Computed values

Within r²SCAN+rVV10, cubic PdCu$_3$(110) on c-BN(110) is found to have a shortest interatomic distance across the interface of 2.08 Å and an interface dipole potential step ΔV of -0.67 eV.

P3221 SiO2(01-11) on P63mc CdS(11-20) was studied in r²SCAN+rVV10, where its shortest interatomic distance across the interface equals 2.06 Å.

orthorhombic Ru$_5$Si$_3$(110) on cubic PbTe(110) was studied in r²SCAN+rVV10, where its shortest interatomic distance across the interface equals 2.59 Å.

Within r²SCAN+rVV10, TaN(10$\bar{1}$1) [P$\bar{6}$2m] on cubic PbTe(100) is found to have a shortest interatomic distance across the interface of 2.48 Å.

Within r²SCAN+rVV10, trigonal Ta$_2$C(10$\bar{1}$0) on triclinic Ca$_2$V$_2$O$_7$(001) is found to have a shortest interatomic distance across the interface of 1.96 Å and an interface dipole potential step ΔV of -1.48 eV.

Within r²SCAN+rVV10, cubic Fe(110) on tetragonal CuGaTe$_2$(110) is found to have a shortest interatomic distance across the interface of 2.38 Å and an interface dipole potential step ΔV of 0.706 eV.

I41md NbP(001) on I4/m Ga2Te5(101) was studied in r²SCAN+rVV10, where its shortest interatomic distance across the interface equals 2.75 Å.

Within r²SCAN+rVV10, TaN(11$\bar{2}$0) [P$\bar{6}$2m] on monoclinic ZrO$_2$(110) is found to have a shortest interatomic distance across the interface of 1.84 Å.

Within r²SCAN+rVV10, Pmmn Ag3Sn(100) on F-43m InSb(110) is found to have a shortest interatomic distance across the interface of 2.81 Å and an interface dipole potential step ΔV of 0.225 eV.

Within r²SCAN+rVV10, trigonal SiO$_2$(10$\bar{1}$0) on tetragonal SnO$_2$(100) is found to have a shortest interatomic distance across the interface of 1.66 Å.

Within r²SCAN+rVV10, cubic TiN(100) on rhombohedral RbLuSe$_2$(10$\bar{1}$4) is found to have a shortest interatomic distance across the interface of 2.35 Å and an interface dipole potential step ΔV of 0.00181 eV.

Within r²SCAN+rVV10, tetragonal TiAl(110) on trigonal CaZn$_2$As$_2$(10$\bar{1}$1) is found to have a shortest interatomic distance across the interface of 2.41 Å and an interface dipole potential step ΔV of 0.82 eV.

Within r²SCAN+rVV10, Pm-3m FeNi3(100) on P3121 GeO2(10-11) is found to have a shortest interatomic distance across the interface of 1.95 Å.

Within r²SCAN+rVV10, cubic In$_2$O$_3$(100) on trigonal SrSb$_2$O$_6$(10$\bar{1}$2) is found to have a shortest interatomic distance across the interface of 1.95 Å.

Within r²SCAN+rVV10, cubic LaSb(100) on rhombohedral MgCN$_2$(01$\bar{1}$2) is found to have a shortest interatomic distance across the interface of 2.73 Å and an interface dipole potential step ΔV of 0.86 eV.

Within r²SCAN+rVV10, hexagonal Ti(0001) on rhombohedral GeSb$_2$Te$_4$(0001) is found to have a shortest interatomic distance across the interface of 2.56 Å.